DFT results

According to r2SCAN+rVV10, AgYCaTe2Se in Cmcm, No. 63 has a B/G of 2.06, a longitudinal elastic wave velocity (vl) of 3.73 km s⁻¹, a transverse elastic wave velocity vt of 2.03 km s⁻¹, a vm of 2.26 km s⁻¹, a Debye temp. of 224 K and a minimum lattice thermal conductivity κ_min of 0.48 W/m·K.

At the r2SCAN level, CuRh2YB in P4/mmm, No. 123 (remark: metallic, and in good metals electrons carry most of the heat) shows a B/G of 4.17, a longitudinal elastic wave velocity (vl) of 5.17 km s⁻¹, a transverse elastic wave velocity vt of 2.20 km s⁻¹, a vm of 2.49 km s⁻¹, a Debye temp. of 305 K and a minimum lattice thermal conductivity κ_min of 0.90 W/m·K.